First-principles data

According to HSE06 with spin-orbit coupling, BiSn3K3As2 [Cmc21] has a Rashba spin-orbit coupling parameter at the bottom of the conduction band in HSE06 of 1.84 eV Å, a fraction of the CBM spin texture along a single axis (HSE06) of 74 %, an overall proportion of CBM spin polarization along one axis from HSE06 of 73 %, a HSE06 VBM valley splitting of 0.000 meV and a difference between the minimum direct gap and the fundamental gap (HSE06+SOC) of 0.02 eV.